Computed values

ZnCaBaO₃ in Cmcm by r2SCAN => first-order pressure coefficient of the electronic gap 73.3 meV/GPa, theoretical volume deformation potential of the band gap aV -4.54 eV, theoretical logarithmic volume derivative of the minimum direct bandgap -4.54 eV, bulk modulus B 61.9 GPa
olivine-type Ca₂GeS₄, at 300 K by r2SCAN+rVV10 => a-axis lattice thermal conductivity of a single 100 nm grain 1.7 W/m·K, phonon thermal conductivity in the b direction inside one 100 nm grain 2.6 W/m·K, c-axis lattice thermal conductivity of a single 100 nm grain 3.3 W/m·K
VSr₃N₃ in Cmcm, at 600 K by r2SCAN => lattice thermal conductivity 2.1 W/m·K, isotope-pure lattice thermal conductivity (LTC) 2.1 W/m·K, lattice thermal conductivity at a grain size of 100 nm 1.5 W/m·K, lattice thermal diffusivity (D_lat) 1.0 mm²/s, isochoric heat capacity per unit volume 2.11 MJ/(m³ K), heat-capacity-weighted mean anharmonic linewidth relative to frequency (%) 6.3
AlNd₂Ge₆ in C2/m, (11-1)-oriented surface, top layer 2 Ge, then Al by r2SCAN => electron work function 4.32 eV